DFT results

self-consistent phonons (a learned potential corrected by r2SCAN+rVV10, on DFT's structure as the potential relaxed it when warm) gives Pr3CBr5 (space group P-1) a volume at room temperature from SCPH with an r2SCAN-corrected machine-learned potential of 31.28 A^3/atom, an anharmonicity score σ^A at room temperature from SCPH using an r2SCAN+rVV10-corrected MLIP of 0.22 and a degree of anharmonicity σ at room temperature from SCPH with a machine-learned potential corrected to r2SCAN, neglecting zero-point vibrations of 0.20.